r²SCAN+rVV10 gives Cu2HO3SSeY2 (R-3m, no. 166) a unit cell volume (hexagonal axes, 60 atoms) of 883.2 Å³.

SevenNet-l3i5 (machine-learned potential) predicts that Fe2MnNi5Pt4 (Pmm2, no. 25) has a unit cell volume of 154.1 Å³ and a number of formula units Z of 1.

r²SCAN predicts that Mg2Hg2S3Se (R3m) has a unit cell volume (hexagonal axes) of 603.9 Å³, a number of formula units Z of 3 and a volume per atom of 25.16 Å³.

r²SCAN+rVV10 gives CaNi3Ga2 (P6/mmm) a unit cell volume (18 atoms) of 263.7 Å³ and a volume per atom of 14.65 Å³.